Calculated properties

Sc3B4O (R-3m) was studied in r2SCAN, where its unit-cell volume (hexagonal axes, Z = 3) equals 246.2 Å³.

CsPaH₂Cl₈ (P-1) was studied in r²SCAN+rVV10, where its unit-cell volume (12 atoms) equals 321.5 Å³ and its volume per atom equals 26.79 Å³.

HfZr5O6 (P-62m) was studied in SCAN+rVV10, where its unit-cell volume (Z = 1) equals 152.4 Å³.

MoB₃ (molybdenum triboride) (C2/m) was studied in r²SCAN+rVV10, where its unit-cell volume equals 135.7 Å³ and its number of formula units Z equals 4.

Within optB88-vdW, TaTiSiC₃ (P3m1) is found to have a unit-cell volume of 76.38 Å³ and a number of atoms in the cell of 6.

Ni₃Ga₅Ge (P3m1) was studied in r2SCAN, where its unit-cell volume equals 133.5 Å³, its number of atoms in the cell equals 9 and its volume per atom equals 14.83 Å³.

Within PET-OMat-S (machine-learned potential), Pb₄CdTe₅ (C2/m) is found to have a unit-cell volume of 681.5 Å³ and a number of formula units Z of 2.

PbBiSbO₆ (P312) was studied in AM05, where its unit-cell volume (Z = 1) equals 139.8 Å³.